trigonal K₂NpP₂O₈ (space group P3̄) by r2SCAN meta-GGA -> energy above the hull (EAH) 0.0 meV atom⁻¹, cohesive energy 5.52 eV atom⁻¹, mass density 3.82 g/cc, E_form (SOC) -2.786 eV atom⁻¹
tetragonal Sn₂InMgBa (space group I4̄m2) by r2SCAN meta-GGA -> average Bader volume per Ba atom 30.1 Å^3, average Bader volume per Mg atom 8.5 Å^3, average Bader volume per In atom 31.0 Å^3, average Bader volume per Sn atom 41.1 Å^3
BaAl4S7 (space group C2/c) by r2SCAN meta-GGA -> mass density 2.575 g/cc, ⟨d_NN⟩ 2.301 Å, length of lattice vector a 16.61 Å, unit-cell edge length b 11.02 Å, length of lattice vector c 6.878 Å, β (conventional cell) 105.8 degrees
hexagonal CuPaSi (space group P6₃/mmc) by r2SCAN meta-GGA -> average interband contribution to Im(ε) in the 800–2500 nm range 38
monoclinic ScLu₁₅O₂₄ (space group C2) by r2SCAN meta-GGA -> elastic stiffness constant C44 85.9 GPa, elastic stiffness constant C55 64.4 GPa, elastic stiffness constant C66 81.0 GPa, elastic stiffness constant C15 0.1 GPa, elastic stiffness constant C25 -0.1 GPa, elastic stiffness constant C35 -0.3 GPa
tetragonal NaLiSO₄ (space group I4̄) by DFT (PBEsol) (remark: without LO-TO splitting) -> highest-frequency Γ mode without LO–TO splitting 1094 cm-1
Sn2Si3C3 (space group Pm), -0.5% biaxial strain in the (100) plane by r2SCAN meta-GGA -> maximum first-shell bond length around tin 3.323 Å, ε_zz (z normal to the (100) plane) 0.296 %
MnFeB2 (space group P21/m), (012) surface, ending in 2 B over MnFe by r2SCAN meta-GGA -> mean of the two principal surface stresses (tension positive) 4.5 N/m